| Compound | Space group | Method | Largest paramagnetic-state d-shell local moment at long times [Bohr magnetons] | max. instantaneous d moment [Bohr magnetons] | Effective mass enhancement |
|---|---|---|---|---|---|
| Zr₂Nb₂B₃ | C2/m, monoclinic | PBEsol+DMFT | 0.079 | 1.679 | 1.046 |